DFT results

Within PBEsol+DMFT, Fe3OsRu2Ta3Zn3 in Imm2 is found to have an electronic specific heat coefficient of 57.10 mJ/(mol K²).

Within r2SCAN, CuWO4 in P-1 is found to have a heat capacity at constant volume (50 K) of 19.8 J/(mol K), a heat capacity at constant volume (100 K) of 48.6 J/(mol K), a heat capacity at constant volume (200 K) of 88.8 J/(mol K), a heat capacity at constant volume (298 K) of 111.0 J/(mol K), a heat capacity at constant volume (600 K) of 136.2 J/(mol K) and a heat capacity at constant volume (1000 K) of 144.6 J/(mol K).

Within r²SCAN+rVV10, a-Si67N33 (ρ = 2.327 g/cm³) (remark: a learned potential made the glass) is found to have a vibrational entropy (300 K) of 1.82 k_B per atom and a vibrational zero-point energy of 83.0 meV/atom.

Within PBEsol, LuTe2Tl in R-3m is found to have a 298.15 K entropy of 205.36 J/(mol K).

Within r²SCAN+rVV10, NbTe6Zr2 in C2/m is found to have a ΔE_hull of 48 meV/atom, a cohesive energy of the solid of 4.59 eV/atom, an electronic DOS g(E_F) of 0.38 per eV per atom, a γ_bare of 8.10 mJ/(mol K²), a density of 6.33 g/cc and a heat of formation with spin-orbit effects included of -0.836 eV/atom.

Within r2SCAN, Hf3Pt2Al4 in C2/m is found to have a ΔE_hull of 94 meV/atom, a cohesive energy of the solid of 5.81 eV/atom, an electronic DOS g(E_F) of 0.48 per eV per atom, a γ_bare of 10.17 mJ/(mol K²), a density of 11.05 g/cc and a heat of formation with spin-orbit effects included of -0.832 eV/atom.

BaIrO6Pt in P312 was studied in r2SCAN, where its vibrational contribution to the entropy at 50 K equals 23.4 J/(mol K), its vibrational contribution to the entropy at 100 K equals 62.1 J/(mol K), its vibrational contribution to the entropy at 200 K equals 133.2 J/(mol K), its vibrational contribution to the entropy at 298 K equals 194.4 J/(mol K), its vibrational contribution to the entropy at 600 K equals 328.5 J/(mol K) and its vibrational contribution to the entropy at 1000 K equals 438.3 J/(mol K).

Within r2SCAN, CuP2O6 in C2/c is found to have a heat capacity at constant volume (50 K) of 23.4 J/(mol K), a heat capacity at constant volume (100 K) of 57.6 J/(mol K), a heat capacity at constant volume (200 K) of 109.8 J/(mol K), a heat capacity at constant volume (298 K) of 142.2 J/(mol K), a heat capacity at constant volume (600 K) of 190.8 J/(mol K) and a heat capacity at constant volume (1000 K) of 209.7 J/(mol K).

Within r2SCAN, CuTa4Se8 in P63/mmc is found to have a ΔE_hull of 10 meV/atom, a cohesive energy of the solid of 5.16 eV/atom, an electronic DOS g(E_F) of 0.37 per eV per atom, a γ_bare of 11.3 mJ/(mol K²), a density of 8.71 g/cc and a heat of formation with spin-orbit effects included of -0.855 eV/atom.

BiPd2Te2 in P63/mmc was studied in r²SCAN+rVV10, where its ΔE_hull equals 30 meV/atom, its cohesive energy of the solid equals 3.63 eV/atom, its electronic DOS g(E_F) equals 0.48 per eV per atom, its γ_bare equals 5.70 mJ/(mol K²), its density equals 9.44 g/cc and its heat of formation with spin-orbit effects included equals -0.311 eV/atom.

Ga2MnV2 in C2/m was studied in r2SCAN, where its ΔE_hull equals 64 meV/atom, its cohesive energy of the solid equals 3.89 eV/atom, its electronic DOS g(E_F) equals 0.39 per eV per atom, its γ_bare equals 4.65 mJ/(mol K²) and its density equals 7.03 g/cc.

Within r2SCAN, Co3Fe2Ge in P-3m1 is found to have a heat capacity at constant volume (50 K) of 18.0 J/(mol K), a heat capacity at constant volume (100 K) of 71.4 J/(mol K), a heat capacity at constant volume (200 K) of 121.8 J/(mol K), a heat capacity at constant volume (298 K) of 136.2 J/(mol K), a heat capacity at constant volume (600 K) of 146.4 J/(mol K) and a heat capacity at constant volume (1000 K) of 148.2 J/(mol K).

CN3NbZr3 in P4/mmm was studied in PBEsol+DMFT, where its electronic specific heat coefficient equals 7.264 mJ/(mol K²).

Within r²SCAN+rVV10, Cs2Cu2TiSe4 in P42/mcm is found to have a heat capacity at constant volume (50 K) of 99.9 J/(mol K), a heat capacity at constant volume (100 K) of 163.8 J/(mol K), a heat capacity at constant volume (200 K) of 202.5 J/(mol K), a heat capacity at constant volume (298 K) of 214.2 J/(mol K), a heat capacity at constant volume (600 K) of 221.4 J/(mol K) and a heat capacity at constant volume (1000 K) of 223.2 J/(mol K).

CuRh3 in P4/mmm was studied in PBEsol, where its lowest optical-branch frequency at the BZ center (negative for an imaginary mode) equals 134.9 cm⁻¹, its direction-averaged CLTE at room temperature equals 8.617 ×10⁻⁶ K⁻¹, its mean Gruneisen parameter ⟨γ⟩ (300 K) equals 2.110, its heat capacity C_p at room temperature equals 98.16 J/(mol K) and its 298.15 K entropy equals 124.20 J/(mol K).

Within r2SCAN, Co3CuSb12 in R-3 is found to have a ΔE_hull of 45 meV/atom, a cohesive energy of the solid of 3.10 eV/atom, an electronic DOS g(E_F) of 0.28 per eV per atom, a γ_bare of 10.6 mJ/(mol K²), a density of 7.38 g/cc and a heat of formation with spin-orbit effects included of -0.058 eV/atom.

Within PBEsol+DMFT, Ag3Co5 in Pmm2 is found to have an electronic specific heat coefficient of 285.76 mJ/(mol K²).

Within PBEsol+DMFT, CaLaIrCo in Amm2 is found to have an electronic specific heat coefficient of 26.364 mJ/(mol K²).

HfSSe in Pnma was studied in r2SCAN, where its lowest optical-branch frequency at the BZ center (negative for an imaginary mode) equals 64.14 cm⁻¹, its direction-averaged CLTE at room temperature equals 9.935 ×10⁻⁶ K⁻¹, its mean Gruneisen parameter ⟨γ⟩ (300 K) equals 1.357, its heat capacity C_p at room temperature equals 70.65 J/(mol K) and its 298.15 K entropy equals 99.57 J/(mol K).

Within r2SCAN, AuPPt5 in P4/mmm is found to have a ΔE_hull of 28 meV/atom, a cohesive energy of the solid of 5.22 eV/atom, an electronic DOS g(E_F) of 0.63 per eV per atom, a γ_bare of 10.43 mJ/(mol K²), a density of 18.3 g/cc and a heat of formation with spin-orbit effects included of -0.173 eV/atom.

Within r2SCAN, Ca2Ge2Si in C2/m is found to have a ΔE_hull of 70 meV/atom, a cohesive energy of the solid of 3.85 eV/atom, an electronic DOS g(E_F) of 0.22 per eV per atom, a γ_bare of 2.55 mJ/(mol K²) and a density of 3.67 g/cc.

Within r2SCAN, AgIn4Sn4 in I-42m is found to have a ΔE_hull of 104 meV/atom, a cohesive energy of the solid of 2.75 eV/atom, an electronic DOS g(E_F) of 0.50 per eV per atom, a γ_bare of 10.53 mJ/(mol K²), a density of 7.04 g/cc and a heat of formation with spin-orbit effects included of 0.080 eV/atom.

Ge5SiV3 in C2 was studied in PBEsol+DMFT, where its electronic specific heat coefficient equals 22.986 mJ/(mol K²).

Within r2SCAN, As4Ni3PdZr3 in Pm is found to have a ΔE_hull of 51 meV/atom, a cohesive energy of the solid of 5.10 eV/atom, an electronic DOS g(E_F) of 0.17 per eV per atom, a γ_bare of 4.3 mJ/(mol K²) and a density of 7.77 g/cc.

Within PBEsol+DMFT, CaNi4O2S6 in R-3m is found to have an electronic specific heat coefficient of 47.10 mJ/(mol K²).

Within r²SCAN+U, C2ClCoNa3O6 in Fd-3 is found to have a heat capacity at constant volume (50 K) of 44 J/(mol K), a heat capacity at constant volume (100 K) of 124 J/(mol K), a heat capacity at constant volume (200 K) of 195 J/(mol K), a heat capacity at constant volume (298 K) of 229 J/(mol K), a heat capacity at constant volume (600 K) of 281 J/(mol K) and a heat capacity at constant volume (1000 K) of 306 J/(mol K).

Within r2SCAN, Ga3MnZr4 in Pmm2 is found to have a ΔE_hull of 57 meV/atom, a cohesive energy of the solid of 4.84 eV/atom, an electronic DOS g(E_F) of 0.60 per eV per atom, a γ_bare of 11.20 mJ/(mol K²) and a density of 6.80 g/cc.

Within r2SCAN, Ge4Y5 in Cmce is found to have a ΔE_hull of 10 meV/atom, a cohesive energy of the solid of 5.01 eV/atom, an electronic DOS g(E_F) of 0.43 per eV per atom, a γ_bare of 9.09 mJ/(mol K²) and a density of 5.57 g/cc.

Al4FeGe2Sc2 in I4/mmm was studied in r2SCAN, where its ΔE_hull equals 0.0 meV/atom, its cohesive energy of the solid equals 4.40 eV/atom, its electronic DOS g(E_F) equals 0.38 per eV per atom, its γ_bare equals 8.01 mJ/(mol K²) and its density equals 4.33 g/cc.

Al2FeIr2NiV2 in P-4m2 was studied in r2SCAN, where its ΔE_hull equals 72 meV/atom, its cohesive energy of the solid equals 5.60 eV/atom, its electronic DOS g(E_F) equals 0.68 per eV per atom, its γ_bare equals 12.88 mJ/(mol K²), its density equals 10.44 g/cc and its heat of formation with spin-orbit effects included equals -0.582 eV/atom.

Al8Fe4Y in I4/mmm was studied in r2SCAN, where its vibrational contribution to the entropy at 50 K equals 10 J/(mol K), its vibrational contribution to the entropy at 100 K equals 62 J/(mol K), its vibrational contribution to the entropy at 200 K equals 198 J/(mol K), its vibrational contribution to the entropy at 298 K equals 304 J/(mol K), its vibrational contribution to the entropy at 600 K equals 516 J/(mol K) and its vibrational contribution to the entropy at 1000 K equals 679 J/(mol K).

Within r2SCAN, ordered Ta1.5Nb1.5Sb in Pmm2 is found to have a ΔE_hull of 1 meV/atom, a cohesive energy of the solid of 6.29 eV/atom, an electronic DOS g(E_F) of 0.31 per eV per atom, a γ_bare of 2.96 mJ/(mol K²), a density of 12.05 g/cc and a heat of formation with spin-orbit effects included of -0.264 eV/atom.